r2SCAN+rVV10 run on CsSH(110) [#87], outermost layer half a plane of Cs2S2, subsurface H finished: surface energy γ = 0.33 J/m2
HSE06 run on Zn8(NH2)3(OH)2F11 [#1] finished: calculated smallest direct gap = 5.09 eV, mass per unit volume = 3.67 g/cm3, formation energy with respect to competing phases = 20 meV/atom
r2SCAN+rVV10 run on TiSeTe [#186] finished: frequency of the lowest Γ-point optical mode (negative values denote imaginary frequencies) = 16.16 cm-1
HSE06 run on Mg3MoN4 [#31], N_{i} center (remark: further charges may be stable) finished: (+3/+2) defect level above the top of the valence band = 0.11 eV, (+3/+2) defect level below the bottom of the conduction band = 4.14 eV, (+2/+1) defect level above the top of the valence band = 0.52 eV, (+2/+1) defect level below the bottom of the conduction band = 3.74 eV, (+1/0) defect level above the top of the valence band = 1.49 eV, (+1/0) defect level below the bottom of the conduction band = 2.76 eV